DFT results

Q: What does r2SCAN+rVV10 give for C₄H₆O₆ (No. 4)?
A: The distance to the next valence band is 0.15 eV.

Task: estimate the DFT-r2SCAN result for cristobalite-type AsBO₄ (No. 82).
Answer: distance to the next valence band 0.00 eV